{"compound": "BeMnF₆", "space_group": "Imm2", "method": "r2SCAN", "volume of the conventional unit cell (Z = 2) [Å³]": 203.7}
{"compound": "ScVMo₂", "space_group": "P2/m", "method": "PBE", "volume of the conventional unit cell (4 atoms) [Å³]": 65.15, "volume per atom [Å³]": 16.29}
{"compound": "Li₂In₃GaAs₂Te₂Se₂", "space_group": "P4̄m2", "method": "r²SCAN+rVV10", "volume of the conventional unit cell [Å³]": 331.2, "number of formula units Z": 1}
{"compound": "wolframite InTaO4", "space_group": "P2/c", "method": "vdW-DF3-opt2", "volume of the conventional unit cell [Å³]": 146.5, "number of formula units Z": 2, "volume per atom [Å³]": 12.21}
{"compound": "NaCl-type barium oxide", "method": "rigid-ion Morse (force field)", "volume of the conventional unit cell [Å³]": 166.5, "number of formula units Z": 4}
{"compound": "V₅Ru", "space_group": "P4/mmm", "method": "SevenNet-0 (machine-learned potential)", "volume of the conventional unit cell (Z = 1) [Å³]": 80.92, "volume per atom [Å³]": 13.49}
{"compound": "Cs₂Li₂Al₃Cl₁₃", "space_group": "P1", "method": "r²SCAN+rVV10", "volume of the conventional unit cell [Å³]": 541.8, "number of atoms in the cell": 20}
{"compound": "Y2MgGeO6", "space_group": "P21/c", "method": "r2SCAN", "volume of the conventional unit cell (20 atoms) [Å³]": 219.0}
{"compound": "MgAg₂GeTe₄", "space_group": "I4̄2m", "method": "AM05", "volume of the conventional unit cell (Z = 2) [Å³]": 504.1}
{"compound": "HfGeSe", "space_group": "P4/nmm", "method": "r2SCAN", "volume of the conventional unit cell (Z = 2) [Å³]": 112.9}
{"compound": "Ir₂PdGe", "space_group": "Cm", "method": "r2SCAN", "volume of the conventional unit cell [Å³]": 2381, "number of atoms in the cell": 160}
{"compound": "Nb₂MoGe₂", "space_group": "P4/mbm", "method": "r2SCAN", "volume of the conventional unit cell [Å³]": 162.3, "number of formula units Z": 2, "volume per atom [Å³]": 16.23}